Simulation summary

[r2SCAN+rVV10] C10H12N2O2 (#2): C 2p electron count per atom (filled states) = 2.8, occupied C 2p band center relative to the valence band maximum = -5.29 eV, H 1s electron count per atom (filled states) = 0.7, occupied H 1s band center relative to the valence band maximum = -5.92 eV, O 2p electron count per atom (filled states) = 4.4, occupied O 2p band center relative to the valence band maximum = -4.14 eV
[DFT (LDA)] ZrPd2In (Fm-3m) (remark: without LO-TO splitting): highest-frequency Γ mode without LO–TO splitting = 172 1/cm
[r2SCAN+rVV10] Mg3Ga2Se6 (#146): mean Bader effective charge Q_B of Mg = 1.64 e, mean Bader effective charge Q_B of Ga = 1.11 e, mean Bader effective charge Q_B of Se = -1.19 e
[DFT-r2SCAN] BaMgCuGe2 (#119): mean Bader effective charge Q_B of Ba = 1.22 e, mean Bader effective charge Q_B of Mg = 1.52 e, mean Bader effective charge Q_B of Cu = -0.22 e, mean Bader effective charge Q_B of Ge = -1.26 e